DFT results

the Boltzmann equation for a metal (r2SCAN, scaled by Ziman's formula, with PBEsol's spin-orbit correction) predicts that ordered Hf$_{0.5}$Ti$_{0.5}$Os (Fm$\bar{3}$m, #225) (spin-orbit: if heavy) has a ρ$_{ph}$(77 K) from Ziman's resistivity formula of 0.94 μΩ cm.